{"compound": "GdNiBi", "space_group": "F-43m", "method": "r²SCAN", "S_vib at 50 K [J/(mol K)]": 16.2, "S_vib at 100 K [J/(mol K)]": 48.3, "S_vib at 200 K [J/(mol K)]": 93.9, "S_vib at 298 K [J/(mol K)]": 122.4, "S_vib at 600 K [J/(mol K)]": 174.0, "S_vib at 1000 K [J/(mol K)]": 212.1}
{"compound": "Hg2CdS3", "space_group": "Cmc2_1", "method": "r2SCAN+rVV10", "S_vib at 50 K [J/(mol K)]": 64.8, "S_vib at 100 K [J/(mol K)]": 118.8, "S_vib at 200 K [J/(mol K)]": 198.6, "S_vib at 298 K [J/(mol K)]": 252.6, "S_vib at 600 K [J/(mol K)]": 354.0, "S_vib at 1000 K [J/(mol K)]": 429.6}